First-principles data

At the DFT (r2SCAN) level, GaNi7P2 in I4/mmm shows a N(EF) of 0.49 per eV per atom.

At the r2SCAN+rVV10 level, IrLa8Se4S3 in R-3m shows a N(EF) of 0.51 per eV per atom.

At the DFT (r2SCAN) level, Rh5NbTi2 in Pbam shows a N(EF) of 0.40 per eV per atom.

According to DFT (r2SCAN), Y3Fe in Cmcm has a N(EF) of 0.70 per eV per atom.

According to DFT (r2SCAN), Zn4VZr in F-43m has a N(EF) of 0.36 per eV per atom.

According to DFT (r2SCAN), GaInBa3Si2 in Imm2 has a N(EF) of 0.38 per eV per atom.

At the DFT (r2SCAN) level, Zr5Fe6Al in Immm shows a N(EF) of 0.78 per eV per atom.

According to DFT (r2SCAN), Al8Sr3Ba in P3m1 has a N(EF) of 0.43 per eV per atom.

According to DFT (r2SCAN), PtNiMo3N in P213 has a N(EF) of 0.28 per eV per atom.

At the DFT (r2SCAN) level, Ba2Pd2In in Fdd2 shows a N(EF) of 0.69 per eV per atom.

At the DFT (r2SCAN) level, Pd6ZnBi in P4/mmm shows a N(EF) of 0.73 per eV per atom.

According to DFT (r2SCAN), Sn2AlSr in P21/m has a N(EF) of 0.22 per eV per atom.

At the DFT (r2SCAN) level, Al7Zn4Ag in P-3m1 shows a N(EF) of 0.31 per eV per atom.

According to DFT (r2SCAN), In7ZnAg4 in P-3m1 has a N(EF) of 0.35 per eV per atom.

At the DFT (r2SCAN) level, Sr2Na in I4/mmm shows a N(EF) of 0.75 per eV per atom.

At the DFT (r2SCAN) level, W2Y4Ge3C3 in C2/c shows a N(EF) of 0.37 per eV per atom.

According to DFT (r2SCAN), Cu3Pd8 in C2/m has a N(EF) of 1.11 per eV per atom.

At the DFT (r2SCAN) level, InZn3Pd6 in P21/m shows a N(EF) of 0.28 per eV per atom.

According to DFT (r2SCAN), BiPt5Mg in P4/mmm has a N(EF) of 0.43 per eV per atom.

According to DFT (r2SCAN), Sn4Pd2Co in R-3m has a N(EF) of 0.42 per eV per atom.

At the DFT (r2SCAN) level, OsEu6O12 in R-3 shows a N(EF) of 0.71 per eV per atom.

According to DFT (r2SCAN), V4SiC3 in P63/mmc has a N(EF) of 0.71 per eV per atom.

At the r2SCAN+rVV10 level, BaCaPdZn in R3m shows a N(EF) of 0.56 per eV per atom.

At the DFT (r2SCAN) level, InAgPdNi in F-43m shows a N(EF) of 0.48 per eV per atom.

According to DFT (r2SCAN), Pd3MnMg2 in C2/m has a N(EF) of 0.31 per eV per atom.

According to DFT (r2SCAN), AuLuSi in P-6m2 has a N(EF) of 0.14 per eV per atom.

At the DFT (r2SCAN) level, Mg14YSb in Amm2 shows a N(EF) of 0.39 per eV per atom.

According to DFT (r2SCAN), Ir3Li in Imm2 has a N(EF) of 0.66 per eV per atom.

According to DFT (r2SCAN), Ni3AsP in P21/c has a N(EF) of 0.38 per eV per atom.

At the DFT (r2SCAN) level, HfRu6Ga5 in Cmmm shows a N(EF) of 0.78 per eV per atom.

According to DFT (r2SCAN), SnGa5Mg5 in P-6m2 has a N(EF) of 0.29 per eV per atom.

At the DFT (r2SCAN) level, La12Si5Bi in Immm shows a N(EF) of 0.68 per eV per atom.